First-principles data

Ta3Fe2OsSb3 in Imm2
functional: DFT (PBE)
formation energy: -0.25 eV per atom

SrCdPb in Pnma
functional: r2SCAN meta-GGA
volume: 30.5 Å³ per atom

Cs2InAlF6 in Fm-3m
functional: r2SCAN+rVV10
density: 4.85 g/cm³
energy above competing phases: 35 meV/atom
cohesive energy: 4.53 eV/atom

LiAlSi in P4/nmm
functional: isotropic Eliashberg theory in PBEsol
superconducting temperature by isotropic Eliashberg theory: 0.2 K

rhombohedral Bi2Te3 in R-3m, gap: own, wavelength: 589, thickness: 500
functional: r2SCAN+D3 with independent particles and r2SCAN+D3's gap
electronic permittivity by independent particles: 25.92
measured: electronic permittivity = 50 (along c)

URhGa5 in P4/mmm
functional: r2SCAN meta-GGA
net magnetic moment: 0.00 μB per atom

RbNa3Br4 in Pm-3m
functional: r2SCAN+D3(BJ)
remark: doubtful: it includes the strain energy of another functional's geometry
formation energy: -1.93 eV per atom

K2GeAs2 in Ibam
functional: r2SCAN+rVV10
density: 3.31 g/cm³
energy above competing phases: -25 meV/atom
cohesive energy: 2.92 eV/atom

Cs2ThTeO6 in Fm-3m
functional: HSE06 hybrid DFT
theoretical least direct gap: 4.45 eV

NiAs-type CrS
functional: r2SCAN+rVV10
largest atomic moment: 3.32 μB
magnetisation: 0.00 T
size of the spin polarisation at Fermi level: 0.0 %
lead of parallel spins over the best other order: -96.8 meV per magnetic atom
measured: CrS (monoclinic, C2/c): ordered moment = 3.4 μB (for Cr, neutron diffraction)

Cs3Ge3BrCl8 in Cm
functional: r2SCAN+rVV10
formation energy: -1.56 eV per atom

Li2N2S3O3 in C2
functional: DFT (PBE)
remark: doubtful: it includes the strain energy of another functional's geometry
energy of mixing from LiNO3 and LiNS3 in the R-3c structure: 67.64 meV/atom

WMoTe4 in Cm
functional: AM05
remark: doubtful: it includes the strain energy of another functional's geometry
formation energy: -0.09 eV per atom

IrCuAl3 in P3m1
functional: r2SCAN meta-GGA
resistivity times mean free path, ρλ (in the basal plane): 13.95 10⁻¹⁶ Ω m²
resistivity times mean free path, ρλ (along c): 28.23 10⁻¹⁶ Ω m²
Poisson's ratio (Hill average): 0.254
longitudinal speed of sound in a polycrystal: 5.937 km/s
transverse speed of sound in a polycrystal: 3.410 km/s
elastic Debye temperature: 454.8 K

TaOsP in Pnma
functional: r2SCAN meta-GGA
density: 15.70 g/cm³
energy above competing phases: 63 meV/atom
cohesive energy: 7.11 eV/atom
states at Fermi level: 0.21 per eV per atom

Mn3Fe4Co in P4/nmm
functional: r2SCAN meta-GGA
remark: the magnetic order is undecided
largest atomic moment: 3.80 μB
magnetisation: 0.00 T
size of the spin polarisation at Fermi level: 0.0 %
lead of parallel spins over the best other order: -89 meV per magnetic atom

TlIO4 in I41/a
functional: GW (G0W0 from HSE06)
theoretical band gap: 4.71 eV

BeF2 in I-42d
functional: r2SCAN meta-GGA
density: 2.08 g/cm³
energy above competing phases: 7 meV/atom
cohesive energy: 5.35 eV/atom
measured: BeF2 (amorphous): density = 1.986 g/cm³ (298 K); BeF2 (phase not stated): cohesive energy = 359.4 kcal/mol

Sr2MgP2 in Pnma
functional: r2SCAN+rVV10
formation energy: -1.23 eV per atom

ZrSnSe4 in P-4m2, on the lattice of ZrSnS4
functional: DFT (PBE)
density of states within about 0.2 eV of the Fermi level: 0.178 states/eV per atom

Gd3Co8B6 in Fmmm
functional: r2SCAN meta-GGA
net magnetic moment: 0.37 μB per atom

CaZn2Al2 in I4/mmm
functional: isotropic Eliashberg theory in PBEsol
superconducting temperature by isotropic Eliashberg theory: 0.0 K

AuPd2InSn2 in P-3m1
functional: PET-MAD-S 1.6 (machine-learned potential)
remark: without LO-TO splitting
highest zone-center phonon frequency: 175 cm⁻¹

CsKTa2S6 in P1
functional: r2SCAN meta-GGA
density: 4.11 g/cm³
energy above competing phases: 7 meV/atom
cohesive energy: 4.86 eV/atom